Calculated properties

According to DFT-r2SCAN, NbMnGa (space group P63/mmc) (remark: doubtful) has a c33 of 231.0 GPa, a c44 of 63.56 GPa, an orbital moment of the most magnetic element of 0.021 μB, a Poisson's ratio (Hill) of 0.256, an aggregate compressional wave velocity VP of 5.499 km/s and an isotropic aggregate VS of 3.149 km/s.

According to r2SCAN+rVV10, RbKGeSeS2 (space group C2/m) has a mean Rb Bader volume of 29.0 Å^3, a mean K Bader volume of 21.9 Å^3, a mean Ge Bader volume of 14.0 Å^3, a mean Se Bader volume of 42.3 Å^3 and a mean S Bader volume of 35.3 Å^3.

According to HSE06 + SOC, Cd₀.₂₅Mg₀.₇₅S₀.₆₂₅Se₀.₃₇₅/InₓGa₁₋ₓAs (x = 0.5), coherently strained to (110)-oriented InP (remark: this method failed a lab check: barrier for electrons) has a conduction-band edge of In₀.₅Ga₀.₅As above that of Cd₀.₂₅Mg₀.₇₅S₀.₆₂₅Se₀.₃₇₅ of -0.661 eV.

According to DFT-r2SCAN, stannite-type Cu₂FeGeSe₄ has a shortest Cu–Se distance of 2.40 Å, a shortest Ge–Se distance of 2.42 Å and a shortest Fe–Se distance of 2.45 Å.

According to DFT-r2SCAN, TiTaZn₂ (space group P4/mmm) (remark: metallic, and in good metals electrons carry most of the heat) has a Pugh's ratio B/G of 1.82, a longitudinal wave speed cL of 5.06 km/s, a shear-wave speed cs of 2.85 km/s, a Debye sound velocity vD of 3.17 km/s, a Debye temperature θD of 378 K and an amorphous limit of the lattice thermal conductivity of 0.96 W/m-K.

According to DFT-r2SCAN, Ni3S2 (space group R32) has a root-mean-square displacement of Ni along one axis at 0 K of 0.041 Å and a root-mean-square displacement of S along one axis at 0 K of 0.045 Å.

At the r2SCAN+U level, KGe₂V₃O₉ (space group P6₃/mmc) shows a shear modulus of 51.0 GPa, an elastic modulus of 132 GPa, a Poisson's coefficient ν of 0.29, a mass per unit volume of 3.90 g/cc, a modulus of hydrostatic compression of 105 GPa and a Ranganathan–Ostoja-Starzewski anisotropy index of 0.53.

At the Boltzmann equation in r2SCAN level, Ag₂MgGeTe₄ (space group I4̄2m) shows a proportion of κL due to wave-like phonon tunnelling at 300 K (Boltzmann equation, r2SCAN) of 8.66 %, a κph anisotropy ratio (max/min, 300 K, r2SCAN-BTE) of 1.41, a lowest directional κL at 300 K (r2SCAN, phonon BTE) of 0.88 W/m-K, a mean ratio of phonon line width to phonon frequency at 300 K (DFT-BTE, r2SCAN) of 4.30 % and an isotropic average of the lattice thermal conductivity tensor at 300 K (Boltzmann transport, r2SCAN meta-GGA) of 1.12 W/m-K.

At the DFT-r2SCAN level, YbRhF₆ (space group Fm3̄m) shows a 300 K effective density of valence-band states NV of 2.4e+21 cm⁻³, a splitting between the top valence band and the next same-spin band of 0.00 eV and an energy separation between the spin-up and spin-down valence-band maxima of 0.04 eV.

According to PET-OMat-S (machine-learned potential), AlB5N6 (space group P3m1) has a volume per atom of 6.7 Å3/atom.

According to DFT-r2SCAN, La₆Zn₂₃Ge (space group Fm3̄m) has an unscreened free-electron (Drude) plasma energy of 2.57 eV, a lowest plasmon energy of 12.37 eV, a plasmonic quality factor −ε1/ε2 at 633 nm of 0.18, an absorptance averaged over the solar spectrum in the opaque limit of 35 %, a luminous transmittance T_lum for a 10 nm thin film of 16 % and an average interband contribution to Im(ε) in the 800–2500 nm range of 48.

At the PET-OMat-S (machine-learned potential) level, SrCaNCl (space group P3̄m1) shows a volume per atom of 21.4 Å3/atom.

According to LAK, TaVIr₁₀ (space group C2/m) has a DOS within ~0.4 eV of EF of 0.635 states/eV per atom.

At the DFT-r2SCAN level, FeNbO₃ (space group R3̄) shows a mass per unit volume of 5.912 g/cc, a mean NN distance of 2.017 Å, a cell length a of 5.193 Å, a c-axis lattice parameter of 14.20 Å and a ⟨d⟩ from the Fe site to its 6 NNs of 2.105 Å.

According to DFT-r2SCAN, SrNiRhGe₂ (space group I4̄m2) has a ρλ along the worst axis of 18.7 ×10⁻¹⁶ Ω m².

According to DFT-r2SCAN, Mo2Ge3 (space group P-4c2) (remark: the magnetic order is undecided) has a magnetic moment per atom of 0.00 μ_B/atom.

At the DFT-r2SCAN level, La2Mg5Ag5 (space group Pmmm) shows a width of the photon-energy range with hyperbolic dispersion of 0.00 eV and an average interband contribution to Im(ε) in the 800–2500 nm range of 43.

At the DFT-HSE06 level, Pt₄Au(100) (space group I4/m) (9.4 Å slab) shows a DOS within ~0.2 eV of EF of 1.036 states/eV per atom.

At the r2SCAN+rVV10 with HSE06 band edges level, β-SiB₃(100) deposited on cubic SrSe(100) shows a valence-band edge of SiB₃ above that of SrSe of 1.10 eV and a conduction-band edge of SiB₃ above that of SrSe of 0.348 eV.

According to DFT-HSE06, Ag₅PdAl₉ (space group R3) (biaxial ε∥ = +3.6%, (101̄0) plane) has a DOS within ~0.4 eV of EF of 0.255 states/eV per atom.

At the DFT-r2SCAN level, V₂RhPt (space group P4/mmm) shows a largest sphere-integrated spin magnetisation of 0.79 μB, an average spin splitting within 1 eV below the valence band maximum of 0.045 eV, a mean spin splitting ⟨ΔEs⟩ of the empty bands (lowest 1 eV) of 0.029 eV and an energy by which the best altermagnetic configuration is favored over the best non-altermagnetic one of 5.6 meV per magnetic atom.

According to DFT-r2SCAN, the (20-1) surface of La3RuSi3 (space group C2/m) (ending in La over La and La) has a surface energy per unit area of 0.62 J m⁻².

According to DFT-r2SCAN, Rh₅CuZn₄ (space group P4/mmm) has a copper site moment of 0.19 μB.

At the DFT-r2SCAN level, Ta₂Cr₂C₃ (space group C2/m) shows an elastic stiffness constant C46 of -27.2 GPa.

According to DFT-PBEsol, Zr₂Mo₂C₃Si (space group Imm2) has an E_form of -0.13 eV/atom.

According to HSE06 + SOC, AlₓGa₁₋ₓSb (x = 0.9375)/InAs, coherently strained to (001)-oriented InAs has a conduction-band edge of InAs above that of Al₀.₉₃₇₅Ga₀.₀₆₂₅Sb of -1.35 eV, a valence-band edge of Al₀.₉₃₇₅Ga₀.₀₆₂₅Sb above that of InAs of 0.262 eV, a calculated Eg(Al₀.₉₃₇₅Ga₀.₀₆₂₅Sb) of 1.39 eV and a calculated Eg(InAs) of 0.300 eV.

At the r2SCAN shifted to the HSE06 gap level, GdHPo (space group P6̄m2) shows a static index of refraction (electronic only) of 3.21, an ε_inf of 10.3, an index of refraction at 589 nm of 3.85, an optical birefringence (λ → ∞) of 0.223, a Δn at 589 nm of 0.283 and a threshold energy for direct absorption of 1 per micrometer of 2.21 eV.

At the DFT-r2SCAN level, CsRb2TeF (space group P4/mmm) shows a volume per atom of 36.0 Å3/atom.

At the DFT-r2SCAN level, Ca₂NbO₃N (space group Cmc2₁) shows a Pugh's ratio B/G of 2.22, a longitudinal wave speed cL of 6.75 km/s, a shear-wave speed cs of 3.58 km/s, a Debye sound velocity vD of 4.00 km/s, a Debye temperature θD of 493 K and an amorphous limit of the lattice thermal conductivity of 1.3 W/m-K.

At the DFT-r2SCAN level, the (100) surface of Cr3GaC (space group Pm-3m) (ending in CrGa over Cr2C and, on the other side, ending in Cr2C over CrGa) shows an average surface energy of 1.72 J m⁻² and a mean surface stress (fxx + fyy)/2 (tension positive) of 0.5 N/m.

According to DFT-r2SCAN, La8PtIn2 (space group C2/m) has a mean La Bader volume of 29.7 Å^3, a mean Pt Bader volume of 35.1 Å^3 and a mean In Bader volume of 39.8 Å^3.

At the DFT-r2SCAN level, LaRu₂Sb₂ (space group P4/nmm) shows an unscreened free-electron (Drude) plasma energy of 3.54 eV, a lowest principal unscreened plasma frequency of 1.80 eV, a lowest plasmon energy of 15.96 eV, a plasmonic quality factor −ε1/ε2 at 633 nm of 0.07, an absorptance averaged over the solar spectrum in the opaque limit of 48 % and a luminous transmittance T_lum for a 10 nm thin film of 32 %.